DFT results

We ran r²SCAN on a neutral F interstitial defect (F_i) in Si7CGe6 in R3 (28-atom cell) (remark: doubtful) and found that its net spin moment of the cell is 0.444 μB and its largest spin moment on one atom is 0.051 μB.
When O-site Br (Br_O) (next to 1 Mg and 3 Nb) in Mg3Nb6O11 in P-3m1 (1 in 22) is calculated with r2SCAN+D3(BJ)-ATM (remark: doubtful), the net spin moment of the cell is 0.000 μB and the largest spin moment on one atom is 0.000 μB.
We ran r2SCAN+rVV10 on Cd substituting for V in Zn3V2O8 in Cmce (1 in 4) and found that its net spin moment of the cell is 2.998 μB and its largest spin moment on one atom is 0.714 μB.
When a neutral Al antisite on the As site (Al_As) (site 7 of 7) in In4GaAl2As7 in P1 (28-atom cell) is calculated with mBEEF (remark: doubtful: the moment doesn't fit the electron count, so bands are partly filled on this k-mesh), the net spin moment of the cell is 0.558 μB and the largest spin moment on one atom is 0.073 μB.
We ran r²SCAN on P substituting for S (site 3 of 5) in a sheet of Mo3S5Te (1 in 15) and found that its net spin moment of the cell is 1 μB and its largest spin moment on one atom is 0.205 μB.
We ran HSE on Sn-site Bi (Bi_Sn) in TlSnCl3 in R3c (1 in 6) (remark: doubtful) and found that its net spin moment of the cell is 1 μB.
When Cu substituting for Zn (site 3 of 4) in Cd3Zn4O7 in Cm (1 in 12) is calculated with r2SCAN+rVV10, the net spin moment of the cell is 1.08 μB and the largest spin moment on one atom is 0.661 μB.
When Sn-site Al (Al_Sn) (next to 3 Si and 1 Sn) in ordered Sn0.3125Ge0.4375Si0.25 in P3m1 (1 in 15) is calculated with MS-B86bl (remark: doubtful), the net spin moment of the cell is 0.333 μB and the largest spin moment on one atom is 0.034 μB.
We ran DFT-LDA on Mg4Cd4S2AsTe5 in C2 (far pair) (remark: doubtful: the moment doesn't fit the electron count, so bands are partly filled on this k-mesh) and found that its net spin moment of the cell is 1.559 μB and its largest spin moment on one atom is 0.494 μB.
We ran HSE on a neutral P-site vacancy (V_P) (site 3 of 4) in In5NP4 in Cm (30-atom cell) (remark: doubtful) and found that its net spin moment of the cell is 0.500 μB and its largest spin moment on one atom is 0.066 μB.
When a neutral Ga-site vacancy (V_Ga) (next to 3 As and 1 P) in ordered Ga0.75Al0.25P0.25As0.75 in P3m1 (32-atom cell) is calculated with SCAN (remark: doubtful), the net spin moment of the cell is 1.06 μB.
When Zn-site Re (Re_Zn) in chalcopyrite ZnSnP2 (1 in 8) is calculated with r2SCAN+D3(BJ)-ATM (remark: doubtful: the moment doesn't fit the electron count, so bands are partly filled on this k-mesh), the net spin moment of the cell is 0.852 μB and the largest spin moment on one atom is 0.202 μB.
We ran GGA-PBEsol on a neutral Si vacancy in Lu2Si2O7 in P41212 (44-atom cell) and found that its net spin moment of the cell is 2 μB and its largest spin moment on one atom is 0.687 μB.
When Cd-site Bi (Bi_Cd) in ordered Mg0.5Cd0.25Zn0.25S in I-42m (1 in 4) is calculated with GGA-PBEsol (remark: doubtful), the net spin moment of the cell is 0.185 μB and the largest spin moment on one atom is 0.048 μB.
When O-site Br (Br_O) (5-fold site) in paraelectric BaAl2O4 (4.17% Br) is calculated with r²SCAN, the net spin moment of the cell is 1 μB and the largest spin moment on one atom is 0.033 μB.
We ran DFT-LDA on Te-site Sb (Sb_Te) (site 2 of 2) in ordered AgGaSe0.5Te1.5 in C2 (1 in 12) (remark: doubtful) and found that its net spin moment of the cell is 0.406 μB and its largest spin moment on one atom is 0.172 μB.
When In substituting for V in zircon-type LuVO4 in I41/amd (1 in 6) is calculated with GGA-PBEsol (remark: doubtful: the cell isn't fully relaxed), the net spin moment of the cell is 0.667 μB and the largest spin moment on one atom is 0.091 μB.
We ran rMS-RPBEl on a neutral F-site vacancy (V_F) (site 3 of 5) in BaAgF5 in P-1 (28-atom cell) and found that its net spin moment of the cell is 1 μB.
When a neutral Al-on-Sb antisite in Al4P2AsSb in Amm2 (32-atom cell) is calculated with r²SCAN (remark: doubtful), the net spin moment of the cell is 0.148 μB and the largest spin moment on one atom is 0.028 μB.
When Ca-site Gd (Gd_Ca) in ilmenite-type CaSnO3 (12.5% Gd) is calculated with r2SCAN0 (remark: doubtful), the net spin moment of the cell is 7 μB and the largest spin moment on one atom is 6.949 μB.
We ran GGA-PBEsol on a neutral Zn-site vacancy (V_Zn) (site 5 of 5) in ordered Cd0.5Zn0.5S0.8Se0.2 in Cm (40-atom cell) (remark: doubtful: the moment doesn't fit the electron count, so bands are partly filled on this k-mesh) and found that its net spin moment of the cell is 0.792 μB and its largest spin moment on one atom is 0.121 μB.
When a neutral P-site vacancy (V_P) (site 1 of 3) in In6P5As in Pmm2 (24-atom cell) is calculated with LAK (remark: doubtful: the moment doesn't fit the electron count, so bands are partly filled on this k-mesh), the net spin moment of the cell is 0.889 μB and the largest spin moment on one atom is 0.139 μB.
When Br substituting for O (site 1 of 3) in SiO2 in C2/c (8.33% Br) is calculated with TASK, the net spin moment of the cell is 1 μB and the largest spin moment on one atom is 0.341 μB.
We ran GGA-PBEsol on a neutral H interstitial in LiCa4B3N6 in Im-3m (28-atom cell) and found that its net spin moment of the cell is 0.983 μB and its largest spin moment on one atom is 0.130 μB.
When Cl substituting for O (6-fold site) in Na4NpO5 in I4/m (1 in 20) is calculated with r²SCAN, the net spin moment of the cell is 5 μB and the largest spin moment on one atom is 1.573 μB.
When Ge-site Al (Al_Ge) (site 2 of 2) in Mg3In2Ge3N8 in P-4 (1 in 6) is calculated with DSH, the net spin moment of the cell is 1 μB.
When Nb-site Ir (Ir_Nb) (site 1 of 2) in BiNbO4 in P-1 (1 in 4) is calculated with GGA-PBEsol (remark: doubtful: the moment doesn't fit the electron count, so bands are partly filled on this k-mesh), the net spin moment of the cell is 1.38 μB and the largest spin moment on one atom is 0.539 μB.
We ran SOGGA11 on O-site F (F_O) (site 3 of 9) in La3YSc2O9 in Cm (1 in 27) and found that its net spin moment of the cell is 1 μB and its largest spin moment on one atom is 0.092 μB.
We ran r2SCAN+D3(BJ) on O-site P (P_O) (site 3 of 3) in WAlO4 in C2/m (1 in 24) and found that its net spin moment of the cell is 1 μB and its largest spin moment on one atom is 0.393 μB.
When Ti-site Au (Au_Ti) in LiNbO3-type MgTiO3 in R3c (1 in 8) is calculated with GGA-PBEsol, the net spin moment of the cell is 1 μB and the largest spin moment on one atom is 0.359 μB.
We ran r2SCAN+rVV10 on B-site Pb (Pb_B) in CuBO2 in I-42d (1 in 10) and found that its net spin moment of the cell is 1 μB and its largest spin moment on one atom is 0.285 μB.
When Sn-site Mg (Mg_Sn) in D019 Fe3Sn (1 in 6) is calculated with r²SCAN (remark: doubtful), the net spin moment of the cell is 47.54 μB.